| Crystal | Symmetry | Method | Result | observed |
|---|---|---|---|---|
| CaGa4Y | I-4m2 | r2SCAN | energy above hull 46 meV/atom; cohesive energy 3.57 eV/atom; states at Fermi level 0.47 per eV per atom; unenhanced Sommerfeld coefficient 6.66 mJ/(mol K²); density 5.23 g/cm³ | - |
| AlBa2Mg3 | R-3m | r2SCAN | energy above hull 45 meV/atom; cohesive energy 2.24 eV/atom; states at Fermi level 0.83 per eV per atom; unenhanced Sommerfeld coefficient 11.76 mJ/(mol K²); density 3.28 g/cm³ | - |
| ScZnZr | Cmcm | r2SCAN | energy above hull 70 meV/atom; cohesive energy 3.93 eV/atom; states at Fermi level 0.70 per eV per atom; unenhanced Sommerfeld coefficient 4.95 mJ/(mol K²); density 5.46 g/cm³ | - |
| LaTe | P63/mmc | r2SCAN+rVV10 | energy above hull 85 meV/atom; cohesive energy 5.12 eV/atom; states at Fermi level 0.63 per eV per atom; unenhanced Sommerfeld coefficient 2.96 mJ/(mol K²); density 6.42 g/cm³; formation energy with spin-orbit coupling -1.752 eV/atom | LaTe (Fm-3m): formation enthalpy = -279.2 kJ/mol, or -1.447 eV/atom (298 K, Knudsen effusion mass spectrometry); LaTe (NaCl type, Fm-3m): Sommerfeld coefficient = 5.24 mJ/(mol K²) (separated from specific heat at medium temperatures); LaTe (cubic, Fm-3m): density = 6.68 g/cm³ (theoretical density) |
| BaPdAuBi2 | P21/m | r2SCAN+rVV10 | energy above hull 25 meV/atom; cohesive energy 3.76 eV/atom; states at Fermi level 0.39 per eV per atom; unenhanced Sommerfeld coefficient 4.60 mJ/(mol K²); density 10.55 g/cm³; formation energy with spin-orbit coupling -0.621 eV/atom | - |
| Nb11Ti | Cmmm | r2SCAN | energy above hull 11 meV/atom; cohesive energy 6.28 eV/atom; states at Fermi level 1.50 per eV per atom; unenhanced Sommerfeld coefficient 42.5 mJ/(mol K²); density 8.25 g/cm³ | - |
| HfTaSb | I4/mmm | r2SCAN | energy above hull 17 meV/atom; cohesive energy 6.03 eV/atom; states at Fermi level 0.40 per eV per atom; unenhanced Sommerfeld coefficient 2.79 mJ/(mol K²); density 12.84 g/cm³; formation energy with spin-orbit coupling -0.414 eV/atom | - |
| Pd4RhSb3Sr2 | P-4m2 | r2SCAN | energy above hull 113 meV/atom; cohesive energy 3.98 eV/atom; states at Fermi level 0.70 per eV per atom; unenhanced Sommerfeld coefficient 16.6 mJ/(mol K²); density 8.06 g/cm³; formation energy with spin-orbit coupling -0.672 eV/atom | - |
| BiHo6O12 | R-3 | r2SCAN | energy above hull 14 meV/atom; states at Fermi level 0.42 per eV per atom; unenhanced Sommerfeld coefficient 18.8 mJ/(mol K²); density 8.91 g/cm³; net moment without 4f moments 1 μB per formula unit; formation energy with spin-orbit coupling -3.276 eV/atom | - |
| CaMg3Sn2 | C2/m | r2SCAN | energy above hull 105 meV/atom; cohesive energy 2.64 eV/atom; states at Fermi level 0.34 per eV per atom; unenhanced Sommerfeld coefficient 4.74 mJ/(mol K²); density 3.70 g/cm³; formation energy with spin-orbit coupling -0.351 eV/atom | - |
| CeGe2Li | Pnma | r2SCAN | energy above hull 0.0 meV/atom; cohesive energy 4.06 eV/atom; states at Fermi level 0.27 per eV per atom; unenhanced Sommerfeld coefficient 2.52 mJ/(mol K²); density 5.78 g/cm³ | - |
| Cl3F5Pu3 | P-62m | r2SCAN+U | energy above hull 98 meV/atom; states at Fermi level 0.86 per eV per atom; unenhanced Sommerfeld coefficient 22.2 mJ/(mol K²); density 5.98 g/cm³; states at Fermi level with spin-orbit coupling 0.85 per eV per atom | - |
| Nb8Pd | Fmmm | r2SCAN | energy above hull 48 meV/atom; cohesive energy 6.22 eV/atom; states at Fermi level 0.92 per eV per atom; unenhanced Sommerfeld coefficient 19.53 mJ/(mol K²); density 8.90 g/cm³ | - |
| B6Co21In2 | Fm-3m | r2SCAN | energy above hull 60 meV/atom; cohesive energy 4.93 eV/atom; states at Fermi level 0.85 per eV per atom; unenhanced Sommerfeld coefficient 58.0 mJ/(mol K²); density 8.70 g/cm³ | - |
| La6Sn2N | Fm-3m | r2SCAN | energy above hull 80 meV/atom; cohesive energy 4.68 eV/atom; states at Fermi level 0.86 per eV per atom; unenhanced Sommerfeld coefficient 18.18 mJ/(mol K²); density 6.71 g/cm³; formation energy with spin-orbit coupling -0.804 eV/atom | - |
| Ga2Sr3Zn | Cmmm | r2SCAN | energy above hull 89 meV/atom; cohesive energy 2.41 eV/atom; states at Fermi level 0.59 per eV per atom; unenhanced Sommerfeld coefficient 8.34 mJ/(mol K²); density 4.42 g/cm³ | - |